DFT results

| crystal | symmetry | case | functional | highest power factor over relaxation time (300 K) [×10¹⁰ W/(m K² s)] | highest power factor over relaxation time (600 K) [×10¹⁰ W/(m K² s)] | highest power factor over relaxation time (900 K) [×10¹⁰ W/(m K² s)] |
|---|---|---|---|---|---|---|
| Bi2O2(SO3) | P1 | holes | HSE06+SOC | 5.3 | 15 | 26 |